Simulation summary

When RbNa2Au3BiSb (R3m) is calculated with HSE12, the formation energy referenced to the R-3m phases of RbNa2Au3Bi2 and RbNa2Au3Sb2 is 1.110 meV/atom.